DFT results

Crystal & Symmetry & Case & Method & Result \\
\hline
As$_2$SSe$_2$ & C2/m, #12 & at 0.5 GPa & r2SCAN+D3(BJ) & longest distance from S to its first shell of neighbours 2.543 Å; change in volume -2.196 % \\
Al$_2$Cu$_2$S$_3$Te & C2, #5 & +2.25% biaxial strain in the (100) plane & r²SCAN & longest distance from S to its first shell of neighbours 2.378 Å; strain normal to the (100) plane -2.691 % \\